DFT results

crystal	theory	a-axis lattice constant [Å]	b-axis lattice constant [Å]	c lattice constant [Å]	density [g/cm3]	average nearest-neighbor distance ⟨d_NN⟩ [Å]	average bond length from K to its 12 closest atoms [Å]	experiment
orthorhombic KNbO3	HSE	3.946	5.714	5.746	4.615	2.057	2.842	a = 4.007 Å (perovskite, on the paper's own axes), density = 4.62 g/cm³ (distorted perovskite)